Simulation summary

crystal & space group & theory & remark & result \\
\hline
AgCaGe2Pt & I-4m2, No. 119 & hybrid DFT (HSE06) & doubtful: it includes the strain energy of another functional's geometry & heat of formation -0.53 eV/atom \\
Cr3Si deposited on AlGaN2(000-1) & - & r²SCAN with HSE06 band edges & this method failed its lab check & electron Schottky barrier 1.56 eV; hole Schottky barrier 2.63 eV \\
MgRhSc & Pnma, No. 62 & DFT (r2SCAN) & - & modulus of the magnesium nuclear quadrupole coupling e²Qq/h 4.51 MHz; highest-frequency Mg NQR line 1.35 MHz; zz component of the Rh electric-field-gradient tensor in its principal axis system -4.73 ×10²¹ V/m²; asymmetry parameter η of the Rh EFG tensor 0.09 \\
H2LiO4P & Pna21, No. 33 & DFT (r2SCAN) & - & maximum polar-mode LO frequency ω_LO 3289 cm^-1 \\